At the isotropic Eliashberg theory in PBEsol, with spin-orbit coupling level, cubic LiPb$_3$ [#221] shows a superconducting critical temperature T$_c$ (isotropic Migdal–Eliashberg, SOC included) of 5.9 K.
According to isotropic Eliashberg theory in PBEsol, with spin-orbit coupling, cubic Li$_2$TlIn [#225] has a superconducting critical temperature T$_c$ (isotropic Migdal–Eliashberg, SOC included) of 2.5 K.
At the isotropic Eliashberg theory in PBEsol, with spin-orbit coupling level, cubic BaLa$_3$Bi$_4$ [#221] shows a superconducting critical temperature T$_c$ (isotropic Migdal–Eliashberg, SOC included) of 0.0 K.